Computed values

Within DFT (r2SCAN), PtZn2 (#63) is found to have a width of hyperbolic range of 0.00 eV and a mean interband ε2 from 800 to 2500 nm of 27. Electron carriers in ordered Cd0.5Zn0.5Te0.75Se0.25 (#5) was studied in HSE06 with spin–orbit coupling, where its highest power factor over relaxation time (300 K) equals 1.3 ×10¹⁰ W/(m K² s), its highest power factor over relaxation time (600 K) equals 3.6 ×10¹⁰ W/(m K² s) and its highest power factor over relaxation time (900 K) equals 6.5 ×10¹⁰ W/(m K² s).